Computed values

According to r²SCAN + spin-orbit coupling, electrons in diamond cubic elemental silicon (Fd-3m, No. 227) (remark: The undoped crystal's own electrons and holes change the coefficient by 10 μV/K or more up to 10¹⁹ per cm³ at 900 K, and the second set's often at heavier doping and lower temperature too. Those values hang on the gap, and on giving electrons and holes the same relaxation time. r2SCAN usually makes a gap too narrow. HSE06 gives these bands a gap of 1.13 eV) has a highest power factor over relaxation time (with a coefficient of at least 100 microvolt per K, 600 K) of 59 ×10¹⁰ W/(m K² s).